We ran r2SCAN meta-GGA on LaAg$_5$ [P6/mmm, No. 191] and found that its V$_{zz}$(La) is -1.52 ×10²¹ V/m², its EFG asymmetry (La) is 0.00, its magnitude of C$_Q$(La) is 7.57 MHz and its highest nuclear quadrupole resonance frequency of lanthanum is 1.62 MHz.